First-principles data

Q: What does r2SCAN+U give for the (100) AgMo3O6(PO4)2 surface in P21/m (outermost layer Ag, subsurface O)?
A: The shift of the outer Ag atoms toward the vacuum, relative to the slab midplane is -0.58 Å.

Q: What does r2SCAN give for the (101) surface of CaFePN in P4/nmm (ending in Ca over Fe)?
A: The workfunction is 2.10 eV.

Q: What does Boltzmann equation in r2SCAN give for AgBS2 in I-42d?
A: The ratio of coherence conductivity κc to total lattice thermal conductivity κL at 300 K (BTE with the r2SCAN functional) is 10.63 %, the r2SCAN Boltzmann-transport lattice thermal conductivity anisotropy (highest/lowest direction) at 300 K is 1.21, the lowest principal lattice thermal conductivity at 300 K from the phonon Boltzmann equation with r2SCAN force constants is 2.42 W/(m K), the average phonon broadening relative to mode frequency at 300 K from the BTE with the r2SCAN functional is 2.82 % and the isotropic average of the lattice thermal conductivity at 300 K at the r2SCAN level is 2.75 W/(m K).

Q: What does r2SCAN with HSE06 band edges give for the point defect B_Si in SiC in P63mc (2b site at fractional coordinates 1/3, 2/3, 0.06, optimal growth conditions for forming this defect) (remark: further charges may be stable)?
A: The energy of defect formation with the Fermi level at the gap centre is 1.51 eV.

Q: What does r2SCAN give for γ-Ga?
A: The abs. cross section per particle volume (small sphere in water, 400–700 nm) is 4.0 μm²/μm³ and the abs. cross section per particle volume (small sphere in water, 700–1350 nm) is 1.2 μm²/μm³.

Task: estimate the HSE06 + SOC result for valence-band holes in Ba9Ge4O in I4/m.
Answer: highest power factor normalised by the relaxation time at 300 K 14 ×10¹⁰ W/(m K² s)

Task: estimate the r2SCAN result for the 2p core orbital of vanadium in paramontroseite VO2 in Pnma (reference: vanadium, in space group 229).
Answer: binding energy relative to the Fermi level 513.05 eV, ΔBE 0.95 eV, ΔBE (initial-state contribution) 1.93 eV and core-level shift due to final-state effects -0.99 eV

Task: estimate the r2SCAN result for 9R Li.
Answer: ε2^inter(3 eV) 0.21 and ε2^inter(5 eV) 0.57